Simulation summary

Q: What does r²SCAN give for Sc3Ge2 (R-3)?
A: The color coordinate L* is 74, the a* (CIELAB colour) is 1, the CIE 1976 b* coordinate is 5 and the C* is 5.

Q: What does r2SCAN+rVV10 shifted to the HSE06 gap give for N (R-3c)?
A: The direct absorption onset at α = 1 μm⁻¹ is 9.81 eV, the computed offset of the absorption onset above the band gap is 0.18 eV, the direct absorption onset at α = 10 μm⁻¹ is 10.60 eV, the coefficient of direct absorption for 589 nm light is 0.00 per μm and the ideal solar cell efficiency for a 0.5 μm thick absorber with direct absorption only is 0.0 %.

Task: estimate the r2SCAN with HSE06 band edges result for a Ta-on-Ca antisite (TaCa) in calcium pyrotantalate (Ca2Ta2O7) (#12).
Answer: number of unpaired electrons in the +3 charge state 0.00, number of unpaired electrons in the +2 charge state 1, number of unpaired electrons in the +1 charge state 2, number of unpaired electrons in the 0 charge state 1 and number of unpaired electrons in the -1 charge state 0.00

Task: estimate the r2SCAN+rVV10 result for rubidium calcium protactinium selenide (Rb2CaPaSe4) (#10).
Answer: magnetization M 0.00 μB per atom

Q: What does PET-OMat-S (machine-learned potential) give for the Ru-Co-Ni compound Ru3CoNi4 (#123)?
A: The E_form is 0.15 eV/atom.

Q: What does r2SCAN+rVV10 give for diamminemagnesium chloride (Mg(NH3)2Cl2) (#12)?
A: The E(VB) − E(VB−1) is 0.46 eV.

Task: estimate the HSE result for SbO(AsO4) (P212121).
Answer: computed bandgap energy 3.97 eV

Q: What does r²SCAN give for Y2Sc3Ni3 (Pccn)?
A: The theoretical density is 5.06 g/cm3, the decomposition energy (negative if stable) is 53 meV per atom, the cohesive energy is 4.58 eV/atom and the Fermi-level density of states is 0.76 per eV per atom.

Q: What does r²SCAN give for Sr3Ni6As2P4 (#71)?
A: The 3d-projected electron count per Ni site in the occupied bands is 8.9, the barycentre of the filled part of the Ni 3d band referenced to the Fermi energy is -2.43 eV, the 4s-projected electron count per As site in the occupied bands is 1.7, the barycentre of the filled part of the As 4s band referenced to the Fermi energy is -11.68 eV, the 4p-projected electron count per As site in the occupied bands is 4.1 and the barycentre of the filled part of the As 4p band referenced to the Fermi energy is -3.82 eV.

Q: What does r²SCAN give for the (114) surface of manganese boride (Mn5B3) (#140)?
A: The surface energy σ is 2.53 J/m^2.

Task: estimate the r2SCAN+U result for Li2Mn3SbO8 (#12).
Answer: μ_0M 0.30 T

Q: What does r²SCAN give for Sn7GeO16 (Immm) (at 600 K)?
A: The frequency below which phonons contribute 50% of κ_L is 88 cm^-1 and the frequency below which phonons contribute 90% of κ_L is 207 cm^-1.